Task: estimate the PBEsol+DMFT result for the Ti_Co defect in cubic Laves phase Co₂Ta (site fraction 1/16).
Answer: largest local d moment surviving at long times in the paramagnet 0.285 μ_B and maximum instantaneous local moment of a d shell 1.607 μ_B